Computed values

| crystal | symmetry | functional | density of states at the Fermi energy including spin-orbit interaction [per eV per atom] | E_coh (SOC) [eV atom⁻¹] |
|---|---|---|---|---|
| CrIrPt2 | P4mm | DFT (r2SCAN) | 0.79 | 5.27 |